First-principles data

According to r2SCAN+rVV10, C13H12Cl2N4OS (P-1, triclinic) has an electron mass (at 10° from a) of 3.9 m_e, an electron mass (at 21° from [01−1]) of 17 m_e and an electron mass (at 14° from [011]) of 31 m_e. At the r2SCAN level, Sr(BF4)Br (Pmn2_1, orthorhombic) shows an energy of formation of -3.24 eV/atom. At the r2SCAN level, the TiGe2(010)/Ge(001) interface (remark: an idealized interface; this method failed its lab check) shows an electron barrier of 0.32 eV and a hole barrier of 0.03 eV. At the PBEsol level, SrSn5Te6 (C2/m) shows a lowest optical phonon at the zone centre (negative if imaginary) of 36.79 cm⁻¹, a mean lattice thermal conductivity at 300 K of 1.790 W/(m K) and a mean lattice thermal conductivity at 300 K with a single isotope of each element of 1.799 W/(m K). According to r2SCAN+rVV10, TeO (P2_12_12_1, orthorhombic) has a density of 6.53 g/cm³, an energy above competing phases of 227 meV/atom and a cohesive energy of 3.29 eV/atom. Measurements on TeO (amorphous) find a density of 5.68 g/cm³. According to OFR2, Ba2CuO3 (Immm, orthorhombic) (remark: doubtful: it includes the strain energy of another functional's geometry) has an energy of formation of -2.11 eV/atom. According to r2SCAN, Bi2HgNpO8 (Cmmm, orthorhombic) has an absorption of a small sphere in water (400 to 700 nm) of 8.8 μm²/μm³ and an absorption of a small sphere in water (700 to 1350 nm) of 6.5 μm²/μm³. According to r2SCAN+rVV10, MoSSe on ZrSeS has a binding energy of 15.56 meV/Å², a spacing of 3.404 Å and an interface dipole of -0.077 eV.